intermetallic Sc₂Pd₂Sn (100) (space group P4/mbm, no. 127), 7.5-Å-thick slab by MS1 => density of states N(E) averaged over approximately EF ± 0.2 eV 0.515 states/eV per atom
intermetallic VMnGa (space group I4mm, no. 107) by WC => density of states N(E) averaged over approximately EF ± 0.2 eV 1.035 states/eV per atom, mean Fermi speed 2.124 10⁵ m/s
intermetallic YAu₂Ga₃ (space group P6/mmm, no. 191) by AM05 => density of states N(E) averaged over approximately EF ± 0.2 eV 0.296 states/eV per atom
VSn₂S₄Te₂ (space group Cm, no. 8) by DFT (LDA) => density of states N(E) averaged over approximately EF ± 0.2 eV 0.427 states/eV per atom